Calculated properties

r2SCAN gives the (210) surface of TaRhGe (space group Pnma) (ending in Ge over Ta) a work function of 4.6 eV.

r²SCAN+rVV10 shifted to the HSE06 gap predicts that rhombohedral CaAg2SnBr6 (space group R-3, no. 148) has a refractive index at 589 nm (across c) of 2.19 and a refractive index at 589 nm (along c) of 2.23.

r²SCAN+rVV10 gives orthorhombic Y2InAs (space group Cmcm, no. 63) a permittivity at 633 nm (ε1) of 4.3 and a permittivity at 633 nm (ε2) of 14.

HSE06 gives rhombohedral Bi2CuFeO6 (space group R3, no. 146) (remark: without scattering by spins, k-mesh untested) a lattice thermal conductivity along a at 300 K by the Boltzmann equation in HSE06 of 3.55 W/(m K), a lattice thermal conductivity along b at 300 K by the Boltzmann equation in HSE06 of 3.55 W/(m K), a lattice thermal conductivity along c at 300 K by the Boltzmann equation in HSE06 of 2.55 W/(m K), a mean lattice thermal conductivity with one isotope of each element at 300 K by the Boltzmann equation in HSE06 of 3.22 W/(m K) and a lattice thermal conductivity in its best direction at 300 K by the Boltzmann equation in HSE06 of 3.55 W/(m K).

HSE06 gives hexagonal Ti6Al2C (space group P-62m, no. 189) a lowest optical phonon at the zone centre (negative if imaginary) of 133.1 cm⁻¹.

r2SCAN gives trigonal SrIr2O6 (space group P-31m, no. 162) (remark: without LO-TO splitting) a highest zone-center phonon frequency of 684 cm-1.

HSE06 predicts that monoclinic TaCu (space group P2_1/m, no. 11) has a calculated band gap of 0.0 eV.

r²SCAN+rVV10 predicts that triclinic C12H13N3O3 (space group P-1, no. 2) has a bulk modulus of 16 GPa.